DFT results

* O₇Ru₂Sr₂ (space group Fd-3m, cubic): r2SCAN meta-GGA magnetization M 0.00 Bohr magnetons per atom
* L21 AlNi₂Ta: r2SCAN meta-GGA formation enthalpy -0.47 eV per atom